Simulation summary

When valence-band holes in monoclinic IrSbS4 (space group No. 12) is calculated with HSE06 + spin-orbit coupling, the thermopower S with 1e+18 carriers/cm³ at 600 K is 753 μV K⁻¹, the thermopower S with 1e+19 carriers/cm³ at 600 K is 555 μV K⁻¹, the thermopower S with 1e+20 carriers/cm³ at 600 K is 360 μV K⁻¹ and the thermopower S with 1e+21 carriers/cm³ at 600 K is 178 μV K⁻¹.
We ran r2SCAN + spin-orbit coupling on valence-band holes in cubic Sr4Bi6O19 (space group No. 197) (remark: The undoped crystal's own electrons and holes change the coefficient by 10 μV/K or more up to 10¹⁹ per cm³ at 600 K and up to 10²⁰ at 900 K, and the second set's often at heavier doping and lower temperature too. Those values, of which some even have their sign reversed, hang on the gap, and on giving electrons and holes the same relaxation time. r2SCAN usually makes a gap too narrow. HSE06 gives these bands a gap of 1.57 eV; The holes are so heavy that they may hop rather than move in bands, which the calculation assumes) and found that its thermopower S with 1e+18 carriers/cm³ at 600 K is -574 μV K⁻¹, its thermopower S with 1e+19 carriers/cm³ at 600 K is 439 μV K⁻¹, its thermopower S with 1e+20 carriers/cm³ at 600 K is 417 μV K⁻¹ and its thermopower S with 1e+21 carriers/cm³ at 600 K is 214 μV K⁻¹.
We ran HSE06 + spin-orbit coupling on valence-band holes in tetragonal Cs2MgH4 (space group No. 139) and found that its thermopower S with 1e+18 carriers/cm³ at 600 K is 740 μV K⁻¹, its thermopower S with 1e+19 carriers/cm³ at 600 K is 542 μV K⁻¹, its thermopower S with 1e+20 carriers/cm³ at 600 K is 344 μV K⁻¹ and its thermopower S with 1e+21 carriers/cm³ at 600 K is 154 μV K⁻¹.
We ran HSE06 + spin-orbit coupling on electron transport in niobium trisulfide-I and found that its thermopower S with 1e+18 carriers/cm³ at 600 K is -605 μV K⁻¹, its thermopower S with 1e+19 carriers/cm³ at 600 K is -408 μV K⁻¹, its thermopower S with 1e+20 carriers/cm³ at 600 K is -219 μV K⁻¹ and its thermopower S with 1e+21 carriers/cm³ at 600 K is -72 μV K⁻¹.
When electrons in BiNbO4 (space group I41/a) is calculated with HSE06 + spin-orbit coupling, the thermopower S with 1e+18 carriers/cm³ at 600 K is -814 μV K⁻¹, the thermopower S with 1e+19 carriers/cm³ at 600 K is -616 μV K⁻¹, the thermopower S with 1e+20 carriers/cm³ at 600 K is -418 μV K⁻¹ and the thermopower S with 1e+21 carriers/cm³ at 600 K is -218 μV K⁻¹.
We ran HSE06 + spin-orbit coupling on valence-band holes in monoclinic silicon pyrophosphate (space group No. 14) and found that its thermopower S with 1e+18 carriers/cm³ at 600 K is 727 μV K⁻¹, its thermopower S with 1e+19 carriers/cm³ at 600 K is 529 μV K⁻¹, its thermopower S with 1e+20 carriers/cm³ at 600 K is 332 μV K⁻¹ and its thermopower S with 1e+21 carriers/cm³ at 600 K is 146 μV K⁻¹.
When electron transport in hexagonal LiBaP (space group No. 194) is calculated with HSE06 + spin-orbit coupling, the thermopower S with 1e+18 carriers/cm³ at 600 K is -626 μV K⁻¹, the thermopower S with 1e+19 carriers/cm³ at 600 K is -429 μV K⁻¹, the thermopower S with 1e+20 carriers/cm³ at 600 K is -238 μV K⁻¹ and the thermopower S with 1e+21 carriers/cm³ at 600 K is -89 μV K⁻¹.
We ran HSE06 on valence-band holes in rhombohedral Ba3Al3P5 (space group No. 167) and found that its thermopower S with 1e+18 carriers/cm³ at 600 K is 655 μV K⁻¹, its thermopower S with 1e+19 carriers/cm³ at 600 K is 457 μV K⁻¹, its thermopower S with 1e+20 carriers/cm³ at 600 K is 258 μV K⁻¹ and its thermopower S with 1e+21 carriers/cm³ at 600 K is 55 μV K⁻¹.